| formula | space group | theory | result | experimental value |
|---|---|---|---|---|
| CsTl2SF | P2_1/m, #11 | r2SCAN+rVV10 | number of electrons in occupied 3p states per S atom 4.7; sulfur 3p band centre (filled states only, valence band top at zero) -1.98 eV; number of electrons in occupied 2p states per F atom 5.7; fluorine 2p band centre (filled states only, valence band top at zero) -3.73 eV | - |
| tiemannite (HgSe) | - | r2SCAN+rVV10 | interband imaginary permittivity ε″ at 3 eV 6.9; interband imaginary permittivity ε″ at 5 eV 6.1 | - |
| chalcopyrite AgInS2 | I-42d | r²SCAN | elastic shear modulus 14.9 GPa; E-modulus 41.2 GPa; lateral contraction ratio ν 0.38; density 4.83 g/cm^3; bulk modulus B 58.9 GPa; elastic anisotropy (universal index) 1.2 | density 4.97 g/cm³ (chalcopyrite), bulk modulus 54.1 GPa (chalcopyrite) |
| CrUSe4 | P2/m, #10 | r2SCAN+rVV10 shifted to the HSE06 gap | refractive index at 589 nm nearly normal to the ab plane 3.03; refractive index at 589 nm for light polarized at 5° to a 3.77; refractive index n_b at 589 nm 4.04 | - |